r2SCAN run on orthorhombic BaUO3 [Pnma] (remark: the magnetic order is undecided) finished: net magnetic moment = 2.0 μB per formula unit